Simulation summary

EAM (force field) predicts that W3Mo2 in R-3m has a unit-cell volume (hexagonal axes) of 238.4 Å³, a number of formula units Z of 3 and a volume per atom of 15.89 Å³.
r²SCAN gives Pd$_3$Rh$_3$ScY$_5$ in Imm2 a unit-cell volume (Z = 2) of 481.9 Å³.
MACE-MPA-0+D3(BJ) (machine-learned potential) gives calcium zirconate in R$\bar{3}$ a unit cell volume (hexagonal axes) of 416.4 Å³ and a number of formula units Z of 6.
GFN1-xTB (tight binding) predicts that ordered Ga$_{0.75}$Al$_{0.25}$N in I$\bar{4}$2m has a unit cell volume (16 atoms) of 204.2 Å³.